Computed values

compound; space group; system; measured; functional; remark; calculated VBM–CBM gap [eV]
3C-carborundum; -; -; band gap = 2.2 eV (3C, bulk); DFT-PBE; -; 1.38
Ra3CoO4; No. 15; -; -; r2SCAN+U; -; 2.37
YRh2Ge2; No. 139; -; -; DFT-PBEsol; -; 0.00
α-caesium bifluoride; -; -; -; HSE06@PBE; -; 8.75
K2NiF4-type CaNdAlO4; No. 107; -; -; DFT-HSE06; 4f levels left out; 4.66
YScGaN3; No. 156; on the lattice of YScInN3; -; WC; -; 0.89
cesium zinc orthophosphate; No. 62; -; -; DFT-HSE06; -; 5.98
tetragonal zirconium oxide(100); -; 3.6 Å film; bulk ZrO2 (tetragonal, P42/nmc): band gap = 5.8 eV; TPSS; -; 3.74
TlNiF6; P-1; -; -; r2SCAN+U; -; 1.12
Cs4Ra2SnAs4; No. 9; -; -; DFT-HSE06; -; 1.04
TiSiC2; No. 115; -; -; DFT-r2SCAN; -; 0.82
Ru2Cu5Al5; No. 146; +2% biaxial strain in the (0001) plane; -; DFT-PBEsol; -; 0.00
InAlO3; R3c; +0.5% biaxial strain in the (11-20) plane; -; HSE06@PBE; -; 4.01
B2NP; No. 156; +5.4% shear strain between [11-20] and [1-100]; -; DFT-PBEsol; -; 0.00
Nb4Sn2CH; No. 164; -; -; DFT-r2SCAN; -; 0.00
LaLu3S4; No. 221; -; -; DFT-PBEsol; -; 0.00